{"formula": "Ca2GaGeN", "sg": "P21/m", "xc": "r2SCAN shifted to the HSE06 gap", "calculated absorption onset relative to the band gap [eV]": 1.23, "direct optical absorption onset E_onset at 10 μm⁻¹ [eV]": 1.71, "optical absorption coefficient for vertical transitions at a wavelength of 589 nm [per μm]": 38, "ideal solar cell efficiency η (thickness L = 0.5 μm, direct absorption) [%]": 3.5}
{"formula": "InB3P2Sb2", "sg": "P-4m2, no. 115", "xc": "PBEsol", "E_form [eV/atom]": 0.22}
{"formula": "VAlBe2O6", "sg": "C2, no. 5", "xc": "r2SCAN", "density [g cm⁻³]": 3.76, "energy relative to competing phases [meV atom⁻¹]": 131, "cohesive energy [eV/atom]": 6.07}
{"formula": "Pr2(HPO3)3·H2O", "sg": "P21/c", "case": "Zr on Pr's site, site 4e at 0.09 0.21 0.46", "xc": "r2SCAN with HSE06 band edges", "E_ZPL (hole capture, initial charge 0) [eV]": 5.07, "Franck–Condon shift for hole capture at charge 0 [eV]": 1.24, "⟨ħω⟩ (h⁺ capture, initial q = 0) [meV]": 77, "classical barrier for nonradiative hole capture in charge state 0 [eV]": 2.94, "luminescence peak if a centre of charge 0 captures a hole radiatively [eV]": 3.83, "emission FWHM at 300 K for hole capture in charge state 0 [eV]": 0.77}
{"formula": "FeYbNaO3", "sg": "C2/m, no. 12", "xc": "r2SCAN+U", "first-neighbor distance r(Fe–O) [Å]": 2.02, "first-neighbor distance r(Yb–O) [Å]": 2.22, "first-neighbor distance r(Na–O) [Å]": 2.37}
{"formula": "ordered CdTe0.25Se0.75", "sg": "P-43m, no. 215", "case": "Te-on-Cd antisite", "xc": "HSE06", "zero-phonon line for electron capture in charge state +1 [eV]": 0.78, "Franck-Condon shift d_FC for capture of an electron by a center of charge +1 [eV]": 0.54, "mean phonon energy ħω for electron capture at q = +1 [meV]": 16, "lower-bound Huang-Rhys factor for capture of an electron by the defect with charge +1": 32.8, "classical barrier for nonradiative electron capture in the +1 charge state [eV]": 0.03}
{"formula": "TaLaSr2N4", "sg": "Pmn21, no. 31", "case": "at 600 kelvin", "xc": "r2SCAN", "frequency at 50% cumulative lattice thermal conductivity [cm-1]": 50, "frequency at 90% cumulative lattice thermal conductivity [cm-1]": 130}
{"formula": "α-molybdenum trichloride", "sg": "C2/m, no. 12", "xc": "r2SCAN+U+rVV10", "m*_DOS,h [m_0]": 3.2, "effective density of states for holes at T = 300 K [cm^-3]": 1.5e+20, "VB1–VB2 splitting in the spin channel of the VBM [eV]": 0.20}
{"formula": "Bi4CaS7", "sg": "Cm, no. 8", "xc": "r2SCAN+rVV10", "average QTAIM charge of Ca [e]": 1.51, "average QTAIM charge of Bi [e]": 1.37, "average QTAIM charge of S [e]": -1.00}
{"formula": "AgTbSe2", "sg": "I41md, no. 109", "xc": "HSE06", "remark": "4f levels left out", "calculated energy gap [eV]": 1.43}
{"formula": "(010)-oriented ordered Cd0.2Hg0.2Zn0.6Te surface", "sg": "Cm, no. 8", "case": "4.4 Å thick film", "xc": "HSE06", "calculated direct band gap [eV]": 2.766}
{"formula": "Fm-3m NiSi2 (111)/I41/amd Mo2N (101) stack", "xc": "r2SCAN+rVV10", "minimum interfacial distance [Å]": 2.43, "CPD [eV]": 1.05}
{"formula": "Pd4CsSe2Cl4", "sg": "I-42m, no. 121", "xc": "r2SCAN", "E_form [eV/atom]": -0.84}
{"formula": "YScO3", "sg": "Pnma", "xc": "r2SCAN", "energy above the ground-state hull [meV atom⁻¹]": 15, "cohesive energy [eV/atom]": 7.19, "density [g cm⁻³]": 4.93, "lab value": "density = 4.931 g/cm³ (perovskite, from unit-cell volume)"}
{"formula": "ScLiS2", "sg": "R-3m, no. 166", "xc": "r2SCAN", "largest principal value of the r2SCAN BTE lattice thermal conductivity tensor at 300 K [W/(m K)]": 6.82}
{"formula": "Sr6PN", "sg": "C2/m, no. 12", "xc": "r2SCAN+rVV10", "number of electrons in occupied 3p states per P atom": 5.0, "phosphorus 3p band centre (filled states only, Fermi level at zero) [eV]": -2.14, "number of electrons in occupied 2p states per N atom": 4.9, "nitrogen 2p band centre (filled states only, Fermi level at zero) [eV]": -2.08}
{"formula": "Ga3AgBa", "sg": "I4mm, no. 107", "case": "ε_biax = +2.4% in the (001) plane, all other strains zero", "xc": "r2SCAN", "frequency of the lowest Γ-point optical mode (negative values denote imaginary frequencies) [cm-1]": 61.20}
{"formula": "half-Heusler IrNbGe", "xc": "HSE06", "remark": "without LO-TO splitting", "maximum zone-center phonon frequency (no LO-TO splitting) [cm-1]": 224}
{"formula": "sodium metaborate", "sg": "Cmc21, no. 36", "xc": "PET-OMat-S+D3(BJ) (machine-learned potential)", "remark": "doubtful: it relaxed to a cell whose proportions differ from the given one's by over 8%", "frequency of the lowest Γ-point optical mode (negative values denote imaginary frequencies) [cm-1]": 18.52}
{"formula": "Heusler AlAu2Sc", "xc": "r2SCAN", "mean vibrational wavenumber of the Sc sublattice [cm-1]": 213, "mean vibrational wavenumber of the Au sublattice [cm-1]": 55, "mean vibrational wavenumber of the Al sublattice [cm-1]": 200}
{"formula": "lime (calcium oxide)", "case": "ε = +3% along [110], all other strain components zero", "xc": "HSE06+BSE", "E_b^exc of the direct-exciton ground state [eV]": 0.480, "energy of the lowest optically active exciton [eV]": 5.060, "589 nm refractive index with excitonic contributions included": 2.013, "lab value": "unstrained CaO (Fm-3m): refractive index = 1.83 (at 589.3 nm, 293 K)"}
{"formula": "NbAlSc2O7", "sg": "Cm, no. 8", "case": "neutral Nb-on-Sc antisite, 33-atom cell, chemical potentials of the pure elements", "xc": "MACE-MPA-0 (machine-learned potential)", "E_f [eV]": 3.78}
{"formula": "TaTlO3", "sg": "P-31c, no. 163", "xc": "r2SCAN+rVV10", "volume per atom [Å³/atom]": 16.8}
{"formula": "Y2Au3Al4Ge", "sg": "P-4m2", "xc": "r2SCAN", "Im ε_inter at ħω = 3 eV": 15, "Im ε_inter at ħω = 5 eV": 7.0}
{"formula": "AuTlS2", "sg": "Cmcm, no. 63", "case": "using the KAuS2 cell parameters", "xc": "WC", "calculated direct band gap [eV]": 0.963}
{"formula": "amorphous hafnium yttrium oxide (Hf0.54Y0.46O1.77)", "xc": "r2SCAN+rVV10", "remark": "a learned potential made the glass; this method failed its lab check; its conductivities tend to be low", "diffuson thermal conductivity (Allen-Feldman) at 300 K [W/(m K)]": 0.868, "thermal diffusivity κ/(ρc) at 300 K [mm²/s]": 0.350}
{"formula": "Mg2(BO3)F", "sg": "Pnma", "case": "interstitial F", "xc": "r2SCAN with HSE06 band edges", "remark": "further charges may be stable", "number of singly occupied orbitals in the 0 charge state": 1, "number of singly occupied orbitals in the -1 charge state": 0.00}
{"formula": "MgK2Si4O10", "sg": "P-1, no. 2", "xc": "r2SCAN", "volume per atom [Å³/atom]": 14.3}
{"formula": "a-Si24.3B12.5O55N8.2", "xc": "r2SCAN+rVV10", "remark": "a learned potential made the glass; the cells have voids", "high-frequency dielectric constant ε_∞": 2.28, "static dielectric constant": 3.97}
{"formula": "SnP2S6", "sg": "R3, no. 146", "case": "n-type carriers", "xc": "HSE06 + SOC", "thermopower at 600 K for a doping level of 1e+18 cm⁻³ [uV/K]": -568, "thermopower at 600 K for a doping level of 1e+19 cm⁻³ [uV/K]": -375, "thermopower at 600 K for a doping level of 1e+20 cm⁻³ [uV/K]": -217, "thermopower at 600 K for a doping level of 1e+21 cm⁻³ [uV/K]": -107}
{"formula": "Cd4ZnTe5", "sg": "R3m", "xc": "AMSET (on HSE06's bands)", "μ_e in the photodiode [cm²/(V s)]": 541.7, "photodiode hole mobility μ_h [cm²/(V s)]": 70.0}
{"formula": "rubidium calcium tantalate", "sg": "P4/mmm, no. 123", "case": "n-type carriers", "xc": "r2SCAN + SOC", "peak τ-scaled power factor σS²/τ at 600 K under the constraint abs(S) ≥ 100 μV K⁻¹ [×10¹⁰ W/(m K² s)]": 8.2, "peak τ-scaled power factor σS²/τ at 900 K under the constraint abs(S) ≥ 100 μV K⁻¹ [×10¹⁰ W/(m K² s)]": 21}